Calculated properties

Crystal & Symmetry & Functional & Result \\
\hline
Cr5SnS8 & Cm & r²SCAN & unit cell volume (28 atoms) 520.8 Å³ \\
TaRh2Zn & P4/mmm & vdW-DF2 & conventional cell volume 64.82 Å³; number of formula units Z 1 \\
GaSbO$_{3}$ & R-3, no. 148 & r²SCAN+rVV10 & unit cell volume (hexagonal axes, Z = 6) 439.5 Å³ \\
InPTe & C2/m, no. 12 & rev-vdW-DF2 & unit cell volume 341.6 Å³; number of atoms in the cell 12 \\
Hg$_{3}$STe$_{2}$ & Imm2, no. 44 & B1WC & volume of the unit cell (Z = 2) 370.8 Å³ \\
TaW$_{2}$O$_{8}$ & Cmmm, no. 65 & PW91 & unit-cell volume (22 atoms) 261.5 Å³ \\
LiH3S2 & C2/m & PBEsol+D3 & unit-cell volume (Z = 4) 366.8 Å³; volume per atom 15.28 Å³ \\
Cu$_{14}$AuGa & Amm2, no. 38 & r²SCAN & volume of the unit cell 386.6 Å³; number of formula units Z 2 \\
Zr$_{3}$Ni & P4/mmm, no. 123 & MACE-MPA-0 (machine-learned potential) & unit cell volume 79.32 Å³; number of formula units Z 1 \\
Co$_{2}$NiAl & I4/mmm, no. 139 & MEAM (force field) & unit cell volume (8 atoms) 92.33 Å³ \\
calcite LuBO3 & R-3c & MS1 & cell volume (hexagonal axes, Z = 6) 341.8 Å³; volume per atom 11.39 Å³ \\
R-phase BiFeO$_{3}$ & - & PBE & unit cell volume (hexagonal axes) 385.0 Å³; number of formula units Z 6 \\
Fe2HfSi2 & Pbcm & PBEsol & cell volume 254.1 Å³; number of formula units Z 4; volume per atom 12.71 Å³ \\
MgYCu4 & F-43m & r²SCAN+SOC & volume of the unit cell 368.3 Å³; number of atoms in the cell 24 \\
pyrite IrO$_{2}$ & - & rSCAN & cell volume (12 atoms) 117.3 Å³ \\
Cu$_{2}$Ag$_{2}$Al & I4/mmm, no. 139 & PET-MAD-S 1.6 (machine-learned potential) & unit-cell volume (Z = 2) 143.8 Å³ \\
Ca3Y7Si6 & P-62m & r²SCAN & unit cell volume 409.6 Å³; number of formula units Z 1 \\
Fe5Co & P-3m1 & EAM (force field) & conventional cell volume 70.17 Å³; number of atoms in the cell 6 \\
Cs$_{5}$RbF$_{6}$ & P-3m1, no. 164 & PBE+D3(BJ) & unit cell volume 322.4 Å³; number of atoms in the cell 12 \\
VW3S3Se5 & P3m1 & r²SCAN+D3(BJ) & volume of the conventional unit cell (Z = 1) 232.9 Å³; volume per atom 19.41 Å³ \\
CsAgF$_{6}$ & R-3m, no. 166 & r²SCAN & unit cell volume (hexagonal axes) 437.5 Å³; number of atoms in the cell 24 \\
Rb$_{2}$HgSnSe$_{4}$ & I-42m, no. 121 & r²SCAN & unit-cell volume (Z = 2) 498.9 Å³ \\
AgLiWO4 & I-4 & PBE0 & volume of the unit cell (14 atoms) 228.5 Å³ \\
Pb$_{2}$MgF$_{6}$ & P-3m1, no. 164 & PET-MAD-S 1.6 (machine-learned potential) & unit cell volume (9 atoms) 135.7 Å³ \\
Mg15Rh3CuHg2 & C2/m & PET-OMAD-S (machine-learned potential) & unit cell volume 819.3 Å³; number of formula units Z 2; volume per atom 19.51 Å³ \\
Mn$_{3}$Mo & Immm, no. 71 & PBEsol & volume of the unit cell (Z = 2) 95.43 Å³; volume per atom 11.93 Å³ \\
LaNi3Rh2 & Cmmm & r²SCAN+rVV10 & volume of the unit cell 180.9 Å³; number of formula units Z 2 \\
Cu$_{8}$Ti$_{15}$SbO$_{40}$ & P1, no. 1 & HSE06 & unit-cell volume 683.5 Å³; number of formula units Z 1 \\
YRhGa & Pnma, no. 62 & r²SCAN & unit cell volume 226.0 Å³; number of formula units Z 4; volume per atom 18.83 Å³ \\
La$_{2}$Al$_{2}$S & C2/m, no. 12 & PET-MAD-S 1.6 (machine-learned potential) & cell volume V (10 atoms) 259.2 Å³ \\
Cs$_{2}$K$_{2}$Mg$_{4}$SbAs$_{3}$ & I4mm, no. 107 & PBEsol & conventional cell volume 720.9 Å³; number of formula units Z 2 \\
Sc$_{6}$Fe$_{2}$Al & Immm, no. 71 & r²SCAN & unit cell volume 733.7 Å³; number of formula units Z 4 \\